DFT results

| crystal | symmetry | theory | remark | result |
|---|---|---|---|---|
| Sn3Se4 | R-3m | r²SCAN+rVV10 | - | total magnetic moment 0.00 μB/formula unit |
| MnCo3Ga2 | Cmmm | DFT-r2SCAN | - | magnetic moment 0.00 μB/formula unit |
| SnCoNa2O4 | P2/m | SOGGA | another spin order may be lower | net moment per formula unit 3.00 μB |
| Ga5As3Te3 | Cm | DFT-r2SCAN | - | total spin moment 0.00 μB/formula unit |
| Ge2TeI2 | R-3m | r²SCAN+rVV10 | - | total spin moment per formula unit 0.00 μB |
| Ge5C2F2 | P-3m1 | r²SCAN+rVV10 | - | total magnetic moment 0.00 μB/formula unit |
| RuZn3O5 | Pmn2_1 | DFT-r2SCAN | - | M_tot 0.00 μB per formula unit |
| SrAl2O7B2 | R32 | DFT-r2SCAN | - | M_tot 0.00 μB per formula unit |
| Ag8Hg4Ge3VO16 | Cm | DFT-r2SCAN | - | net magnetic moment 0.00 μB per formula unit |
| MgGd3H4 | P4/mmm | DFT-r2SCAN | the magnetic order is undecided | M_tot 8.01 μB per formula unit |
| rhombohedral NbScPb2O6 | R3 | DFT-HSE06 | - | net magnetic moment 0.00 μB/formula unit |
| K3Nb3O12B2 | P31m | DFT-r2SCAN | - | total spin moment 0.00 μB per formula unit |